DFT results

formula, symmetry, functional, result
orthorhombic NiYSi, "Pnma, no. 62", r2SCAN meta-GGA, Y-site Vzz 2.51 ×10²¹ V/m²; ηQ(Y) 0.58; Ni-site Vzz -2.77 ×10²¹ V/m²; ηQ(Ni) 0.85; magnitude of e²qQ/h at the Ni site 10.9 MHz; highest ν_NQR(Ni) 6.04 MHz
tetragonal SnIr5Mn2B2, "P4/mbm, no. 127", r2SCAN meta-GGA, B-site Vzz 0.37 ×10²¹ V/m²; magnitude of e²qQ/h at the B site 0.368 MHz; highest ν_NQR(B) 0.188 MHz
La2NiAu, P21/m, r2SCAN meta-GGA, Ni-site Vzz -5.61 ×10²¹ V/m²; ηQ(Ni) 0.35; magnitude of e²qQ/h at the Ni site 22.0 MHz; highest ν_NQR(Ni) 11.2 MHz
rhombohedral ThCe3Rb3Se8, "R-3m, no. 166", r2SCAN+rVV10, Rb-site Vzz -3.91 ×10²¹ V/m²; ηQ(Rb) 0.37; magnitude of e²qQ/h at the Rb site 12.6 MHz; highest ν_NQR(Rb) 6.45 MHz; Th-site Vzz 12.6 ×10²¹ V/m²; ηQ(Th) 0.00
tetragonal Sn4Cu3PdCa2, "P-4m2, no. 115", r2SCAN meta-GGA, Ca-site Vzz 0.55 ×10²¹ V/m²; ηQ(Ca) 0.56; magnitude of e²qQ/h at the Ca site 0.547 MHz; highest ν_NQR(Ca) 0.113 MHz; Pd-site Vzz 1.45 ×10²¹ V/m²; ηQ(Pd) 0.00
rhombohedral ZnK2Rb2Sb2, "R-3m, no. 166", r2SCAN+rVV10, Rb-site Vzz 5.45 ×10²¹ V/m²; ηQ(Rb) 0.00; magnitude of e²qQ/h at the Rb site 17.6 MHz; highest ν_NQR(Rb) 8.80 MHz; K-site Vzz 0.33 ×10²¹ V/m²; ηQ(K) 0.00
orthorhombic AlCa5, "Cmmm, no. 65", r2SCAN meta-GGA, Al-site Vzz 1.42 ×10²¹ V/m²; ηQ(Al) 0.32; magnitude of e²qQ/h at the Al site 5.02 MHz; highest ν_NQR(Al) 1.48 MHz
YCo2SnC, Cmcm, r2SCAN meta-GGA, Sn-site Vzz 8.00 ×10²¹ V/m²; ηQ(Sn) 0.20; C-site Vzz -3.43 ×10²¹ V/m²; ηQ(C) 0.29
Rb2Hg3Br8, C2/m, r2SCAN+rVV10, Rb-site Vzz 1.14 ×10²¹ V/m²; ηQ(Rb) 0.63; magnitude of e²qQ/h at the Rb site 3.69 MHz; highest ν_NQR(Rb) 1.96 MHz
monoclinic SnZnKTe3, "P21/m, no. 11", r2SCAN+rVV10, K-site Vzz -0.49 ×10²¹ V/m²; ηQ(K) 0.95; magnitude of e²qQ/h at the K site 0.711 MHz; highest ν_NQR(K) 0.406 MHz; Zn-site Vzz -0.98 ×10²¹ V/m²; ηQ(Zn) 0.59
orthorhombic InBa3P3, "Pnma, no. 62", r2SCAN+rVV10, In-site Vzz -6.18 ×10²¹ V/m²; ηQ(In) 0.35; magnitude of e²qQ/h at the In site 115 MHz; highest ν_NQR(In) 19.1 MHz
orthorhombic BNH3F3, "Pbca, no. 61", r2SCAN+rVV10, B-site Vzz -0.27 ×10²¹ V/m²; ηQ(B) 0.24; magnitude of e²qQ/h at the B site 0.268 MHz; highest ν_NQR(B) 0.135 MHz; N-site Vzz -2.64 ×10²¹ V/m²; ηQ(N) 0.03
tetragonal CuPdLaP2, "I-4m2, no. 119", r2SCAN meta-GGA, La-site Vzz 0.04 ×10²¹ V/m²; ηQ(La) 0.00; magnitude of e²qQ/h at the La site 0.214 MHz; highest ν_NQR(La) 0.046 MHz; Cu-site Vzz 0.32 ×10²¹ V/m²; ηQ(Cu) 0.00
orthorhombic Zn4SrSi2, "Cmmm, no. 65", r2SCAN meta-GGA, Sr-site Vzz 2.03 ×10²¹ V/m²; ηQ(Sr) 0.14; magnitude of e²qQ/h at the Sr site 15.0 MHz; highest ν_NQR(Sr) 2.49 MHz; Si-site Vzz 3.44 ×10²¹ V/m²; ηQ(Si) 0.05
Ba2Ag6ZnSn, R-3m, r2SCAN meta-GGA, Zn-site Vzz 6.90 ×10²¹ V/m²; ηQ(Zn) 0.00; magnitude of e²qQ/h at the Zn site 20.4 MHz; highest ν_NQR(Zn) 6.11 MHz; Sn-site Vzz 1.62 ×10²¹ V/m²; ηQ(Sn) 0.00
Ca4MgSn3, I4/mcm, r2SCAN meta-GGA, Ca-site Vzz 0.86 ×10²¹ V/m²; ηQ(Ca) 0.85; magnitude of e²qQ/h at the Ca site 0.853 MHz; highest ν_NQR(Ca) 0.169 MHz; Mg-site Vzz -0.27 ×10²¹ V/m²; ηQ(Mg) 0.00
monoclinic Zn4Cu2Pt3, "C2/m, no. 12", r2SCAN meta-GGA, Cu-site Vzz 4.42 ×10²¹ V/m²; ηQ(Cu) 0.03; magnitude of e²qQ/h at the Cu site 23.5 MHz; highest ν_NQR(Cu) 11.8 MHz
orthorhombic ZnAgCa, "Pnma, no. 62", r2SCAN meta-GGA, Zn-site Vzz 2.23 ×10²¹ V/m²; ηQ(Zn) 0.30; magnitude of e²qQ/h at the Zn site 6.59 MHz; highest ν_NQR(Zn) 1.94 MHz
tetragonal Cu5Pt2Pd, "I4/mmm, no. 139", r2SCAN meta-GGA, Pd-site Vzz 1.69 ×10²¹ V/m²; ηQ(Pd) 0.00; magnitude of e²qQ/h at the Pd site 26.9 MHz; highest ν_NQR(Pd) 8.08 MHz
orthorhombic SiH2Se, "Pnna, no. 52", r2SCAN+rVV10, Se-site Vzz -33.4 ×10²¹ V/m²; ηQ(Se) 0.37
Cu2SbF8, C2/m, r2SCAN+U, Cu-site Vzz -9.40 ×10²¹ V/m²; ηQ(Cu) 0.25; magnitude of e²qQ/h at the Cu site 50.0 MHz; highest ν_NQR(Cu) 25.2 MHz; Sb-site Vzz 8.85 ×10²¹ V/m²; ηQ(Sb) 0.33
trigonal Pt2La2SbP, "P3m1, no. 156", r2SCAN meta-GGA, Sb-site Vzz -6.35 ×10²¹ V/m²; ηQ(Sb) 0.00; magnitude of e²qQ/h at the Sb site 83.3 MHz; highest ν_NQR(Sb) 25.0 MHz; P-site Vzz -7.34 ×10²¹ V/m²; ηQ(P) 0.00
monoclinic RuNa4N3, "Cc, no. 9", r2SCAN meta-GGA, Ru-site Vzz -10.0 ×10²¹ V/m²; ηQ(Ru) 0.69; magnitude of e²qQ/h at the Ru site 111 MHz; highest ν_NQR(Ru) 31.0 MHz
trigonal TlGeRuO6, "P312, no. 149", r2SCAN meta-GGA, Tl-site Vzz -3.90 ×10²¹ V/m²; ηQ(Tl) 0.24; Ge-site Vzz 1.62 ×10²¹ V/m²; ηQ(Ge) 0.03; magnitude of e²qQ/h at the Ge site 7.67 MHz; highest ν_NQR(Ge) 1.28 MHz